DFT results

compound & symmetry & method & result \\
\hline
Yb3Ge5 & P-62m, #189 & r2SCAN & Yb 5d partial density of states at the Fermi level per eV per Yb atom 0.29; Yb 4f partial density of states at the Fermi level per eV per Yb atom 1.11; Ge 4s partial density of states at the Fermi level per eV per Ge atom 0.023; Ge 4p partial density of states at the Fermi level per eV per Ge atom 0.21 \\
WVTa14 & Cmmm, #65 & r2SCAN & Ta 5d partial density of states at the Fermi level per eV per Ta atom 0.90; V 3d partial density of states at the Fermi level per eV per V atom 1.03; W 5d partial density of states at the Fermi level per eV per W atom 0.52 \\
NbZr2Mg & C2/m, #12 & r2SCAN & Zr 4d partial density of states at the Fermi level per eV per Zr atom 1.00; Nb 4d partial density of states at the Fermi level per eV per Nb atom 0.71 \\
AlAu4Mg2La & R-3m, #166 & r2SCAN & La 5d partial density of states at the Fermi level per eV per La atom 1.07; La 4f partial density of states at the Fermi level per eV per La atom 0.083; Au 5d partial density of states at the Fermi level per eV per Au atom 0.069; Al 3p partial density of states at the Fermi level per eV per Al atom 0.45 \\
CaPtAg & Cmcm & r2SCAN & Ca 3d partial density of states at the Fermi level per eV per Ca atom 0.22; Pt 5d partial density of states at the Fermi level per eV per Pt atom 0.15; Ag 4d partial density of states at the Fermi level per eV per Ag atom 0.048 \\
ZnAuScY & F-43m, #216 & r2SCAN & Y 4d partial density of states at the Fermi level per eV per Y atom 0.78; Sc 3d partial density of states at the Fermi level per eV per Sc atom 0.89; Au 5d partial density of states at the Fermi level per eV per Au atom 0.10; Zn 3d partial density of states at the Fermi level per eV per Zn atom 0.010 \\
Ru5MgSi4 & P4/mmm, #123 & r2SCAN & Ru 4d partial density of states at the Fermi level per eV per Ru atom 0.50; Si 3p partial density of states at the Fermi level per eV per Si atom 0.099 \\
MnRbTe2 & I-4m2, #119 & r²SCAN+rVV10 & Mn 3d partial density of states at the Fermi level per eV per Mn atom 0.19; Te 5s partial density of states at the Fermi level per eV per Te atom 0.006; Te 5p partial density of states at the Fermi level per eV per Te atom 0.62 \\
Ga5Ag2Mg12 & C2/m, #12 & r2SCAN & Ag 4d partial density of states at the Fermi level per eV per Ag atom 0.042; Ga 4s partial density of states at the Fermi level per eV per Ga atom 0.082; Ga 4p partial density of states at the Fermi level per eV per Ga atom 0.46 \\
AlGaAu2Sr & P4/nmm, #129 & r2SCAN & Sr 4d partial density of states at the Fermi level per eV per Sr atom 0.51; Au 5d partial density of states at the Fermi level per eV per Au atom 0.094; Ga 4s partial density of states at the Fermi level per eV per Ga atom 0.045; Ga 4p partial density of states at the Fermi level per eV per Ga atom 0.59; Al 3p partial density of states at the Fermi level per eV per Al atom 0.49 \\
Ga2In & I4/mmm, #139 & r2SCAN & In 5s partial density of states at the Fermi level per eV per In atom 0.13; In 5p partial density of states at the Fermi level per eV per In atom 0.22; Ga 4s partial density of states at the Fermi level per eV per Ga atom 0.11; Ga 4p partial density of states at the Fermi level per eV per Ga atom 0.27 \\
ZnNi2Mn & Fm-3m, #225 & r2SCAN & Mn 3d partial density of states at the Fermi level per eV per Mn atom 0.17; Ni 3d partial density of states at the Fermi level per eV per Ni atom 0.21; Zn 3d partial density of states at the Fermi level per eV per Zn atom 0.007 \\